Computed values

DFT (r2SCAN) gives Zr₂TiO₆ (P4₂/mnm) a hole Fröhlich coupling constant of 3.1 and a Frohlich parameter (electron) of 4.1. DFT (PBEsol) gives MgZrRu₄ (F4̄3m) (constrained to the MgZrCo₄ lattice) a lowest optical phonon frequency at Γ (imaginary shown as negative) of 75.57 1/cm. DFT (r2SCAN) gives HfCuB (Cmcm) a wavelength of the reflectance dip of 520 nm and a reflectance at the dip of 44 %. DFT (r2SCAN) gives a B-on-Al substitution in rocksalt AlN (on 1 of 16 sublattice sites) a ΔE_sub of 3.59 eV.